{"compound": "CeP2S6", "space_group": "P42/m", "method": "r2SCAN+rVV10", "formation energy relative to the convex hull [meV atom⁻¹]": 21, "crystal binding energy relative to isolated atoms [eV per atom]": 4.22, "density ρ [g/cc]": 2.87}
{"compound": "MgCuAs", "space_group": "Pnma", "method": "DFT (r2SCAN)", "formation energy relative to the convex hull [meV atom⁻¹]": 18, "crystal binding energy relative to isolated atoms [eV per atom]": 3.25, "density ρ [g/cc]": 5.53}
{"compound": "AsP3", "space_group": "R3m", "method": "r2SCAN+rVV10", "formation energy relative to the convex hull [meV atom⁻¹]": 79, "crystal binding energy relative to isolated atoms [eV per atom]": 3.35, "density ρ [g/cc]": 3.03}
{"compound": "CsSbPo2", "space_group": "P21/c", "method": "r2SCAN+rVV10", "formation energy relative to the convex hull [meV atom⁻¹]": 20, "crystal binding energy relative to isolated atoms [eV per atom]": 2.62, "density ρ [g/cc]": 6.45, "ΔE_f with SOC [eV per atom]": -0.458}
{"compound": "TlBi2O4Br", "space_group": "P4/mmm", "method": "DFT (r2SCAN)", "formation energy relative to the convex hull [meV atom⁻¹]": 0.0, "crystal binding energy relative to isolated atoms [eV per atom]": 3.55, "density ρ [g/cc]": 9.08, "ΔE_f with SOC [eV per atom]": -1.014}
{"compound": "PbCuTe2O7", "space_group": "Pbcm", "method": "r2SCAN+U", "formation energy relative to the convex hull [meV atom⁻¹]": 0.0, "density ρ [g/cc]": 7.07, "ΔE_f with SOC [eV per atom]": -1.150}
{"compound": "KNdGeS4", "space_group": "P2_1", "method": "r2SCAN+rVV10", "remark": "4f levels left out", "formation energy relative to the convex hull [meV atom⁻¹]": 0.0, "density ρ [g/cc]": 3.54}
{"compound": "Cs2(C6HO4Cl2)2(C6H2O4Cl2)·6H2O", "space_group": "P-1", "method": "r2SCAN+rVV10", "formation energy relative to the convex hull [meV atom⁻¹]": 219, "crystal binding energy relative to isolated atoms [eV per atom]": 4.73, "density ρ [g/cc]": 2.37}
{"compound": "Sm2Ru2O7", "space_group": "Fd-3m", "method": "DFT (r2SCAN)", "remark": "4f levels left out", "formation energy relative to the convex hull [meV atom⁻¹]": 0.0, "density ρ [g/cc]": 7.50, "M_tot (excl. 4f) [μB per formula unit]": 0.00}
{"compound": "Be3Fe4Si3O12Se", "space_group": "P2", "method": "r2SCAN+U", "formation energy relative to the convex hull [meV atom⁻¹]": 0.0, "density ρ [g/cc]": 3.56}
{"compound": "RbKSn2As2", "space_group": "P3m1", "method": "r2SCAN+rVV10", "formation energy relative to the convex hull [meV atom⁻¹]": 0.0, "crystal binding energy relative to isolated atoms [eV per atom]": 2.97, "density ρ [g/cc]": 4.43, "ΔE_f with SOC [eV per atom]": -0.496}
{"compound": "vanadyl phosphate", "space_group": "C2/c", "method": "DFT (r2SCAN)", "formation energy relative to the convex hull [meV atom⁻¹]": 74, "crystal binding energy relative to isolated atoms [eV per atom]": 5.54, "density ρ [g/cc]": 3.43}